{"formula": "CuSiB6", "sg": "Cmce, #64", "xc": "DFT-HSE06", "cell volume V (Z = 8) [Å³]": 567.0, "volume per atom [Å³]": 8.860}
{"formula": "Cu8SeO3", "sg": "F-43m, #216", "xc": "r²SCAN0", "cell volume V (48 atoms) [Å³]": 733.1, "volume per atom [Å³]": 15.27}
{"formula": "Si5GeS12", "sg": "C2, #5", "xc": "DFT-PBEsol", "cell volume V (36 atoms) [Å³]": 918.0, "volume per atom [Å³]": 25.50}
{"formula": "VCrSi4", "sg": "C2/m, #12", "xc": "DFT-r2SCAN", "cell volume V [Å³]": 144.8, "number of atoms in the cell": 12, "volume per atom [Å³]": 12.07}
{"formula": "Mg3ZnO4", "sg": "Pmm2", "xc": "rigid-ion Morse (force field)", "cell volume V [Å³]": 89.27, "number of atoms in the cell": 8, "volume per atom [Å³]": 11.16}
{"formula": "TiWCu2Ge4", "sg": "P4mm, #99", "xc": "PET-OMat-S (machine-learned potential)", "cell volume V [Å³]": 119.7, "number of atoms in the cell": 8}
{"formula": "HfAu2", "sg": "I4/mmm, #139", "xc": "PET-OMat (a learned potential that was trained on PBE), at its own relaxed structure and not DFT's", "cell volume V [Å³]": 112.0, "number of formula units Z": 2}
{"formula": "WIrCoCu", "sg": "F-43m, #216", "xc": "DFT-r2SCAN", "cell volume V [Å³]": 213.5, "number of atoms in the cell": 16}
{"formula": "La2Pd2SiAs", "sg": "P-6m2, #187", "xc": "DFT-PBEsol", "cell volume V [Å³]": 130.6, "number of atoms in the cell": 6}
{"formula": "Ag3CuCl4", "sg": "I-42m, #121", "xc": "DFT-HSE06", "cell volume V (16 atoms) [Å³]": 409.4, "volume per atom [Å³]": 25.59}
{"formula": "α-cristobalite SiO2", "sg": "P41212", "xc": "PET-OMAD-S (machine-learned potential)", "cell volume V [Å³]": 178.2, "number of formula units Z": 4, "volume per atom [Å³]": 14.85}
{"formula": "Mo2AlC", "sg": "R-3m, #166", "xc": "DFT-PBEsol", "cell volume V (hexagonal axes, Z = 3) [Å³]": 158.7}